Simulation summary

Sc2NbZn in P4/mmm, No. 123, (1 1 0)-oriented surface, 8.7 Å thick film
functional: PBEsol+DMFT
calculated band gap: 0.0 eV

CaMgAgY in F-43m, No. 216, under uniaxial strain of +1.2% in the [110] direction
functional: hybrid DFT (HSE06)
lowest optical phonon at the zone centre (negative if imaginary): 64.77 cm⁻¹

KY2AgS4 in Cmcm, No. 63
functional: DFT (r2SCAN)
formation energy: -1.9 eV/atom

RbBa2O(PO4) in I4/mcm, No. 140
functional: DFT (r2SCAN)
shear modulus: 35 GPa
Young's modulus: 89 GPa